Computed values

| crystal | symmetry | system | theory | remark | result |
|---|---|---|---|---|---|
| tetragonal Ba2Ag3ZnIn4 | #115 | - | r2SCAN | - | dip position in the reflection spectrum 400 nm; reflectance at the dip 43 % |
| Pm-3m AuZn(110) on C2/m Ga2O3(100) | - | - | r2SCAN+rVV10 | this method failed a lab check: work of separation | interface separation energy 0.72 J m⁻² |
| monoclinic SrAlNbO5 | #15 | - | r2SCAN | - | electron band mass 1.70 m0 |
| orthorhombic SrLaIn4 | #44 | - | r2SCAN | - | number of electrons in occupied 5p states per In atom 2.2; occupied In 5p band center relative to the Fermi level -2.49 eV |
| monoclinic Na2CdUSe4 | #10 | - | r2SCAN+rVV10 | - | number of electrons in occupied 4d states per Cd atom 10; band center ε_4d − E_VBM of occupied Cd states -8.73 eV; number of electrons in occupied 6d states per U atom 2.4; number of electrons in occupied 5f states per U atom 2.9; band center ε_5f − E_VBM of occupied U states -0.97 eV; number of electrons in occupied 4p states per Se atom 4.8 |
| tetragonal MgAgSn2 | #123 | - | r2SCAN | - | DOS(EF) 0.33 per eV per atom |
| tetragonal W5Mo | #123 | (101) surface plane, 12.0 Å thick layer | r2SCAN+SOC | - | surface energy 3.99 J m⁻² |
| Sc5GeS5 | C2/m | Se substituting for S (site 2 of 3), 1 in 20 | r2SCAN | - | electronic DOS in a window of about ±0.4 eV centered on the Fermi energy 0.223 states/eV per atom |